P63/mcm Zr5Al3C(10-10) on Cmc21 SrBi2Ta2O9(100), fit 2 by r2SCAN+rVV10 (remark: this method failed a lab check: work of separation) => work of separation 3.76 J/m²